[GW (G₀W₀@PBEsol)] α-Bi2O3 (P21/c), +1.6% biaxial strain in the (001) plane, other dimensions held: calculated smallest direct gap = 3.398 eV [experiment: unstrained Bi2O3 (β, tetragonal, P-421c): band gap = 2.58 eV]
[r2SCAN+rVV10] Ba3P2O2S6 (P-3m1): volume = 24.2 Å³ per atom